DFT results

## Ba₇MgRu₁₆O₄₈ (P31m)
r2SCAN results
unit cell volume: 1066 Å³
number of formula units Z: 1

## Pb2CdPuO6 (C2/m)
r2SCAN results
unit-cell volume (20 atoms): 310.2 Å³

## NaPbF5 (C2/c)
r2SCAN results
volume of the conventional unit cell: 466.8 Å³
number of formula units Z: 4
volume per atom: 16.67 Å³

## Ga₂BP₃ (Imm2)
PBEsol results
volume of the unit cell (12 atoms): 202.4 Å³
volume per atom: 16.87 Å³